compound & space group & case & lab value & method & remark & ε(0) \\
\hline
MnP$_{4}$O$_{12}$ & P2$_{1}$, No. 4 & - & - & r2SCAN+U and HSE06 & - & 6 \\
Na3In3Se4S2 & C2/m & - & - & DFT-PBEsol & - & 16 \\
ordered Sr$_{2}$BO$_{3}$Br$_{0.5}$Cl$_{0.5}$ & P3m1, No. 156 & - & - & r2SCAN+D3(BJ)-ATM & - & 8 \\
type-VIII clathrate Si & - & - & Si (amorphous): static permittivity = 11.7 (hydrogenated a-Si:H) & DFT-r2SCAN & - & 11 \\
IrAlLi$_{2}$O$_{4}$ & P2/m, No. 10 & - & - & DFT-PBEsol & - & 18 \\
BaTiN2 & P4/nmm, No. 129 & - & - & GAM & doubtful & 47 \\
MnBaO$_{3}$ & P6$_{3}$mc, No. 186 & - & - & r2SCAN+rVV10, with HSE06's ε∞ & - & 30 \\
BiYNa$_{2}$Te$_{4}$ & P2/m, No. 10 & under biaxial strain of +2% in the (100) plane, other dimensions fixed & - & DFT-PBEsol & - & 26 \\